Computed values

We ran r2SCAN on orthorhombic GaCa3P3 (space group Cmce) and found that its rms displacement along one axis at 0 K (Ca) is 0.054 Å, its rms displacement along one axis at 0 K (Ga) is 0.043 Å and its rms displacement along one axis at 0 K (P) is 0.053 Å.
We ran r²SCAN+rVV10 on single-layer HfSe2 on a Hf(0001) electrode and found that its unrelaxed work of separation is 1.748 J/m², its spacing is 2.309 Å, its work function of the contact is 4.494 eV and its change of vacuum level on adding the sheet is 0.242 eV.
We ran HSE06@PBE on monoclinic AlBN2 (space group C2/m) and found that its calculated band gap is 4.32 eV.
We ran PET-OMat-S+D3(BJ) (machine-learned potential) on Sn2SiS2Se4 (space group P3m1) (at 2 GPa) and found that its volume is 21.7 Å³/atom.
We ran r2SCAN on monoclinic BaCO3 (for T = 300 K) and found that its isochoric heat capacity is 1.76 MJ/(m³ K).
We ran r²SCAN+U on monoclinic CaMnS2O8 (space group C2/m) and found that its mean field temperature is 5.8 K, its Curie Weiss temperature is -5.4 K, its magnon bandwidth is 0.62 meV and its fastest magnon speed is 0.47 km/s.
When monoclinic V3KO8 (space group P2_1/m) (for T = 300 K) is calculated with r2SCAN, the median speed (heat carriers along the worst direction) is 1.6 km/s and the median lifetime (heat carriers along the worst direction) is 4.3 ps.
We ran r²SCAN+rVV10 with HSE06 band edges on the point defect Ag(Hg) in monoclinic HgNO4H (space group P2_1/c) (equilibrated with the crystal's decomposition phases) and found that its formation energy with Fermi level at valence band top (charge +1) is -0.38 eV, its formation energy with Fermi level at valence band top (charge 0) is 0.52 eV and its formation energy with Fermi level at valence band top (charge -1) is 2.68 eV.
We ran PBEsol on tetragonal CaCsP (space group P4/nmm) ((001)-plane biaxial strain: -0.5%) (remark: without LO-TO splitting) and found that its highest zone-center phonon frequency is 246 cm-1.
When trigonal MgTlSbBr6 (space group P-31m) is calculated with SCAN+rVV10 (remark: doubtful: it relaxed to a cell whose proportions differ from the given one's by over 8%), the hole mass (harmonic mean over directions) is 1.561 m_e and the energy relative to the P312 order is 36.47 meV/atom.
When the (001) surface of Mn6Co5Ni (space group Immm) (6.0 Å film) is calculated with PBEsol, the net magnetic moment is 1.97 μB/atom.
When Ca2Nb2O7(110) deposited on ferroelectric orthorhombic ZrO2(110) is calculated with r²SCAN+rVV10, the work of separation is 1.68 J/m², the shortest distance across is 1.87 Å and the interface dipole is 0.03 eV.
When orthorhombic ZnPb4S4Te (space group Imm2) is calculated with PBEsol, the lowest optical phonon at the zone centre (negative if imaginary) is -45.16 cm⁻¹.
We ran r2SCAN on GaTi2N MAX phase and found that its formation energy is -1.33 eV/atom.
When amorphous AlTaSiOx (Al:Ta:Si = 61:28:11) is calculated with a learned potential, the density is 4.408 g/cm³, the number density is 75.563 atoms/nm³ and the mean coordination of the cations is 4.670.
We ran r2SCAN on monoclinic RuAsTe(001) surface (space group P2_1/c) (Te termination above As, from the bulk band edges) and found that its surface ionization energy is 5.13 eV.
When monoclinic Ga2Fe2Sc2C (space group C2/m) is calculated with r2SCAN, the nearest neighbours (Fe–C) is 1.86 Å, the nearest neighbours (Sc–C) is 2.32 Å and the nearest neighbours (Fe–Ga) is 2.44 Å.
When Mo2GaC(0001) deposited on ZrS3(001) is calculated with r²SCAN+rVV10 (remark: this method failed a lab check: work of separation), the work of separation is 2.69 J/m².
When the point defect As(Te) (next to 3 Cd and 1 Mg) in triclinic ordered Mg0.5Cd0.5S0.25Te0.75 (space group P1) (1 in every 12 substituted) is calculated with r2SCAN, the lattice constant a is 4.387 Å, the lattice constant b is 7.739 Å, the lattice constant c is 7.750 Å, the mean distance from the doped site to its 4 nearest neighbours is 2.585 Å and the change in volume per atom is -1.463 %.
We ran r²SCAN+D3(BJ) on monoclinic C2I6Se (space group P2_1/m) (at 3 GPa) and found that its volume is 31.5 Å³/atom.
We ran r2SCAN on orthorhombic In3GeO6 (space group Cmc2_1) and found that its unscreened plasma energy of free electrons is 3.08 eV, its least unscreened plasma energy over polarisations is 2.79 eV, its lowest plasmon is 1.84 eV, its interband onset is 4.77 eV, its width of clear window above plasmon is 2.93 eV and its sunlight absorbed by an opaque piece is 62 %.
When the junction between GaAs0.125Sb0.875 and Al0.4375Ga0.5625As0.125Sb0.875, (001) orientation, at the in-plane lattice constant of InP is calculated with HSE06 with spin–orbit coupling, the electron barrier from the first layer into the second is 0.123 eV, the hole barrier from the first layer into the second is 0.206 eV, the calculated first layer's gap is 0.659 eV and the calculated second layer's gap is 0.989 eV.
We ran r²SCAN+U on monoclinic BaMo2P4O14 (space group C2/c) (for T = 600 K) and found that its lattice thermal conductivity within one 100 nm grain (a) is 1.2 W/(m K), its lattice thermal conductivity within one 100 nm grain (b) is 0.81 W/(m K) and its lattice thermal conductivity within one 100 nm grain (c) is 1.1 W/(m K).
When monoclinic Sr3N2 (space group C2/m) is calculated with r2SCAN, the mean distance from the Sr site to its first shell of neighbours is 2.709 Å.